Within HSE06, Mg5O(OH)8 in P-3m1 is found to have a calculated minimum direct band gap of 5.83 eV.
Al3ZrSc12 in P4/mmm, No. 123 was studied in r2SCAN, where its μ_Zr equals 0.05 μB.
Ru2HfAs2 in I4/mmm, No. 139 was studied in PET-MAD-S 1.6 (machine-learned potential), where its ΔE_f equals -0.41 eV per atom.
BeZnSe2 in Pmn21, No. 31 was studied in HSE06, where its calculated minimum direct band gap equals 3.43 eV and its calculated E_g (with SOC) equals 3.37 eV.
Within r²SCAN with HSE06 band edges, interstitial N in Mg2NF in I41/amd (in the growth that favours it most) is found to have a formation energy with the Fermi level at midgap of 3.75 eV.
HfTiZnAl in P4mm was studied in r2SCAN, where its plasma frequency equals 3.78 eV, its √⟨v_F²⟩ equals 4.02 ×10⁵ m/s, its ρ_0λ product equals 14.5 ×10⁻¹⁶ Ω m², its lowest Drude plasma frequency equals 2.71 eV, its maximum plasma energy ħω_p equals 4.22 eV and its electrical resistivity times electron mean free path (ρ·λ) for transport along the best axis equals 12.1 ×10⁻¹⁶ Ω m².
hexagonal GaN(10-10) covered by TiSi2(010) [Cmcm] was studied in r²SCAN+rVV10 (remark: this method failed a lab check: work of separation), where its ideal work of separation (W_sep) equals 2.30 J m-2.
Within r²SCAN+rVV10, La4Sn2O in I4/mmm is found to have an average volume per atom of 29.6 Å³ per atom.
C3H4N2O2 in C2/c, No. 15 was studied in r²SCAN+rVV10, where its m*_h,b equals 3.1 m_e, its m_h at 9° to [100] equals 4.5 m_e and its hole mass 9° off the ab-plane normal equals 17 m_e.
AlCoMn2 in F-43m, No. 216 (under +4.5% shear between [110] and [001]) was studied in r2SCAN, where its frequency of the lowest Γ-point optical mode (negative values denote imaginary frequencies) equals 147.3 cm^-1.
Within r²SCAN+U, CrAl2Li2SbO8 in Cm, No. 8 is found to have an Al 3p orbital occupancy per atom of 0.7, an aluminum 3p band centre (filled states only, valence band top at zero) of -4.61 eV, a Cr 3d orbital occupancy per atom of 4.1, a chromium 3d band centre (filled states only, valence band top at zero) of -2.02 eV, a Sb 5s orbital occupancy per atom of 0.7 and an antimony 5s band centre (filled states only, valence band top at zero) of -9.04 eV.
Within r2SCAN, erbium monosilicate in P21/c, No. 14 (T/K = 300) is found to have a median mean free path Λ of thermal energy carriers of 21 nm, a median heat-carrier speed of 2.7 km s⁻¹ and a median τ of heat-carrying phonons of 7.1 ps.
The (001) surface of GdMoO4Cl in C2/m (ending in Cl over Gd, 2 O, O and Mo) was studied in r2SCAN, where its surface energy per unit area equals 0.47 J m-2.
Within r2SCAN, PtSn2O6 in P42/mnm is found to have an average volume per atom of 11.7 Å³ per atom.
PaKTeO6 in P-31c, No. 163 was studied in r2SCAN, where its electron eff. mass (ab plane) equals 43 m_e and its electron effective mass m_e* along the c direction equals 26 m_e.
Within r²SCAN+rVV10, La4SnBiSe2 in P2/m is found to have a DOS at the Fermi level of 0.32 per eV per atom.
ZnMgO2 in Pmc21, No. 26 was studied in r2SCAN, where its stiffness matrix element C11 equals 209 GPa, its stiffness matrix element C12 equals 115 GPa, its stiffness matrix element C13 equals 103 GPa, its stiffness matrix element C22 equals 201 GPa, its stiffness matrix element C23 equals 102 GPa and its stiffness matrix element C33 equals 186 GPa.
NaGaPbO4 in I-4 was studied in PBEsol, where its average volume per atom equals 16.6 Å³ per atom.
Within SCAN, NiTa5 in Cmmm, No. 65 is found to have a calculated energy band gap of 0.00 eV.
Within HSE06, BiInCsH in P3m1, No. 156 ((0001) in-plane biaxial strain of +2%) is found to have a median optical transition energy of 3.098 eV, a total energy per atom referenced to zero strain of 4.335 meV per atom and a mean in-plane normal stress in the tension-positive convention of 1.079 GPa.
GaMn6Ge in P-6m2, No. 187 was studied in r2SCAN, where its average formation energy E_f for a vacancy set equals 1.00 eV.
Hf2Te3 in Immm, No. 71 was studied in a learned potential, on a structure that the potential relaxed and DFT didn't, where its volume after relaxation with a machine-learning interatomic potential instead of DFT equals 26.57 Å³ per atom, its energy of formation ΔE_f from a machine-learned interatomic potential at the geometry optimized with that potential rather than DFT equals -0.846 eV per atom and its machine-learned force field energy above the hull of competing phases (MLFF-optimised geometry, not optimised by DFT) equals 114 meV per atom.
C3H8INO2 in P21/c, No. 14 was studied in r²SCAN+rVV10, where its electric field gradient (EFG) V_zz at nitrogen nuclei equals 2.16 ×10²¹ V/m², its η_Q(N) equals 0.29, its size of the N NMR quadrupolar coupling C_Q equals 1.07 MHz, its maximum nitrogen nuclear quadrupole resonance (NQR) frequency equals 0.880 MHz, its electric field gradient (EFG) V_zz at iodine nuclei equals -8.46 ×10²¹ V/m² and its η_Q(I) equals 0.95.
Ba2Pd4SnBi3 in P-4m2 was studied in r²SCAN+rVV10, where its absorption cross section per unit volume of a small sphere in water from 400 to 700 nm equals 27 μm²/μm³ and its absorption cross section per unit volume of a small sphere in water from 700 to 1350 nm equals 7.0 μm²/μm³.